Computed values

DFT (r2SCAN) run on V3Co6Zn2Ga (Immm, #71) finished: unit-cell volume = 277.2 Å³, number of atoms in the cell = 24, volume per atom = 11.55 Å³
r2SCAN+rVV10 run on Rb2BaGeTe4 (I-42m, #121) finished: unit-cell volume = 614.4 Å³, number of formula units Z = 2, volume per atom = 38.40 Å³
DFT (PBEsol) run on BaSrBi4O12 (C2/m, #12) finished: volume of the unit cell = 600.9 Å³, number of formula units Z = 2
PET-MAD-S 1.6 (machine-learned potential) run on HfZr4N5 (I4/m) finished: unit cell volume = 241.2 Å³, number of formula units Z = 2
DFT (r2SCAN) run on Ti4Mo3Rh (Pmmm, #47) finished: unit cell volume = 123.0 Å³, number of formula units Z = 1
DFT (r2SCAN) run on GdFeCo (Imma, #74) finished: volume of the conventional unit cell (12 atoms) = 196.2 Å³, volume per atom = 16.35 Å³
r2SCAN+rVV10 run on zinc-blende CdSe (F-43m) finished: cell volume V (Z = 4) = 227.1 Å³
rVV10 run on CdI2-type YbI2 finished: unit cell volume = 118.4 Å³, number of formula units Z = 1
r2SCAN+rVV10 run on Tl2Ge2Se5 (C2/c, #15) finished: conventional cell volume = 2079 Å³, number of formula units Z = 8
DFT (PBEsol) run on CaHgO2 (C2/m, #12) finished: unit cell volume (Z = 2) = 135.9 Å³
r2SCAN+U run on tetragonal SrTiO3 (I4/mcm, #140) finished: cell volume (Z = 4) = 239.0 Å³
DFT (r2SCAN) run on CuSe (C2/m, #12) finished: cell volume V (Z = 4) = 144.2 Å³, volume per atom = 18.03 Å³
DFT (r2SCAN) run on Sn2Zn3SSe4 (Cm, #8) finished: unit cell volume = 447.4 Å³, number of formula units Z = 2, volume per atom = 22.37 Å³
DFT (PBE) run on AuIrF8 (P21, #4) finished: unit cell volume = 407.2 Å³, number of atoms in the cell = 20
MS-B86bl run on IrPt4 (I4/m, #87) finished: unit-cell volume = 147.2 Å³, number of formula units Z = 2
DFT (PBEsol) run on HgBa2CoO4 (P4/mmm) finished: unit cell volume = 139.6 Å³, number of atoms in the cell = 8